Calculated properties

* La3RuSn (space group P21/m): HSE06 computed electronic band gap 0.00 eV
* BaCa8P6 (space group R-3): WC (remark: doubtful: it includes the strain energy of another functional's geometry) formation energy -1.13 eV atom⁻¹
* SnGeBi4Se8 (space group Cm), two-dimensional structure, 1 layer thick: PET-MAD-S 1.6+D3(BJ) (machine-learned potential) cleavage energy 0.36 J m⁻²
* Sc3ZnIn (space group Cmcm): r2SCAN shear modulus G 39.9 GPa, E 101 GPa, Poisson's ratio 0.26, density 4.87 g/cm3, bulk modulus 71.4 GPa, A^U 2.0
* Na3SiSe4 (space group P21/c), As on Se's site, site 4e at 0.48 0.15 0.22: r2SCAN+rVV10 with HSE06 band edges zero-phonon transition energy for hole capture by the q = -1 defect 1.54 eV, relaxation energy for hole capture in charge state -1 0.50 eV, mean phonon energy ħω for hole capture at q = -1 31 meV, lower limit on the Huang–Rhys factor for hole capture by a center of charge -1 16.4, classical NMP hole-capture barrier (initial charge state -1) 0.53 eV, emission maximum assuming radiative hole capture by a center of charge -1 1.03 eV
* V2Co3Ru (space group Cmmm): r2SCAN maximum spin moment within an atomic sphere 1.38 Bohr magnetons
* Li2Ni3AlO6 (space group C2): r2SCAN+U (remark: without scattering by spins) r2SCAN+U phonon thermal conductivity in the a direction at room temperature from Boltzmann transport theory 11.27 W/m·K, lattice contribution to the thermal conductivity along b at room temperature (Peierls–Boltzmann equation, r2SCAN with a Hubbard U correction) 11.09 W/m·K, phonon thermal conductivity in the c direction at room temperature from the BTE with r2SCAN+U force constants 9.52 W/m·K, largest principal value of the r2SCAN+U BTE lattice thermal conductivity tensor at room temperature 11.27 W/m·K, orientation-averaged κph at room temperature with all elements monoisotopic (Boltzmann transport, r2SCAN with a Hubbard U correction) 10.69 W/m·K
* Mg4TiAg (space group P4/mmm): TM computed electronic band gap 0.00 eV
* LaNbS4 (space group P-1): r2SCAN+rVV10 (remark: the magnetic order is undecided) magnetic moment 0.02 μB/atom
* Ti6MnGe (space group R-3m): r2SCAN volume per atom 16.2 Å3/atom
* Na2HfCl6 (space group R-3), at 300 K: r2SCAN+rVV10 lattice thermal conductivity κL of an individual 100 nm crystallite along the a axis 1.2 W/m·K, intragranular κ_lat along the b axis (grain size 100 nm) 1.2 W/m·K, c-axis lattice thermal conductivity of a single 100 nm grain 0.41 W/m·K
* Na2BaCaCl6 (space group R3): r2SCAN+rVV10 shifted to the HSE06 gap E_onset (direct absorption, α = 1/μm) 6.80 eV, computed absorption threshold measured from the band-gap energy 0.07 eV, E_onset (direct absorption, α = 10/μm) 7.31 eV, α at 589 nm (direct transitions only) 0.00 per μm, ideal solar cell efficiency for a 0.5 μm thick absorber with direct absorption only 0.0 %
* Y3Pt4In7 (space group C2/m): r2SCAN ε′(633 nm) -9.1, imaginary part of the dielectric function at 633 nm 19
* VAu8 (space group I4/mmm): r2SCAN vanadium electric field gradient (Vzz) 1.35 ×10²¹ V/m², V quadrupolar coupling magnitude 1.70 MHz, highest zero-field quadrupole resonance frequency of the V nuclei 0.364 MHz
* NiAl (110) on top of TaN-terminated ε-Fe2N-type Ta2N (10−11): r2SCAN+rVV10 work of separation 2.63 J m⁻², min(W_sep, 2γ_metal) 2.63 J m⁻², Young–Dupré contact angle 72 degrees, film–substrate separation 2.01 angstrom
* FrFeTe2 (space group Immm): r2SCAN+rVV10 shifted to the HSE06 gap computed absorption threshold measured from the band-gap energy 0.35 eV, E_onset (direct absorption, α = 10/μm) 1.96 eV, α at 589 nm (direct transitions only) 26 per μm, ideal solar cell efficiency for a 0.5 μm thick absorber with direct absorption only 21.4 %
* CdZn4S5 (space group P3m1), S-on-Cd antisite, 1a site at (0, 0, 0): r2SCAN with HSE06 band edges (remark: further charges may be stable) full width at half maximum of the emission band at room temperature for electron capture at charge +1 0.44 eV
* Pb2UF8 (space group I4/mmm): r2SCAN+U number of 6s electrons per lead atom in filled states 1.9, occupied Pb 6s band center relative to the valence band maximum -6.16 eV, number of 6p electrons per lead atom in filled states 0.6, occupied Pb 6p band center relative to the valence band maximum -5.37 eV, number of 6d electrons per uranium atom in filled states 1.1, occupied U 6d band center relative to the valence band maximum -5.65 eV
* Cu8Be (space group I4/mmm): r2SCAN density 8.59 g/cm3, energy above the convex hull of competing phases 23 meV/atom, cohesive energy of the solid 3.89 eV atom⁻¹, DOS at the Fermi level 0.28 per eV per atom
* Sr2CuO3 (space group Immm), at 300 K: r2SCAN κ_lat 8.9 W/m·K, κ_lat without phonon-isotope scattering 8.9 W/m·K, κL at 100 nm grain size 5.8 W/m·K, lattice heat diffusivity 3.6 mm²/s, CV 2.46 MJ/(m³ K), Cv-weighted anharmonic phonon linewidth as % of frequency 2.3
* magnesium indium selenide (MgIn2Se4) (space group R-3m), 300 K: r2SCAN+rVV10 median phonon group velocity (heat-carrying modes, κ_max direction) 1.5 km/s, median lifetime of heat-carrying phonons along the direction of highest thermal conductivity 23 ps
* 3R β-cuprous thiocyanate: r2SCAN cv at 298 K 0.636 kJ/(kg K)
* SnSi3 (space group R3m), biaxial ε∥ = +1.6%, (0001) plane: r2SCAN relative change in the (0001) interplanar spacing -0.639 %
* HgAsP (space group P3m1), electron transport: r2SCAN + SOC (remark: The undoped crystal's own electrons and holes change the coefficient by 10 μV/K or more up to 10¹⁸ per cm³ at 600 K and up to 10¹⁹ at 900 K, and the second set's often at heavier doping and lower temperature too. Those values hang on the gap, and on giving electrons and holes the same relaxation time. r2SCAN usually makes a gap too narrow. HSE06 gives these bands a gap of 0.61 eV) maximum power factor divided by relaxation time at room temperature 17 ×10¹⁰ W/(m K² s), maximum power factor divided by relaxation time at 600 K 60 ×10¹⁰ W/(m K² s), maximum power factor divided by relaxation time at 900 K 120 ×10¹⁰ W/(m K² s)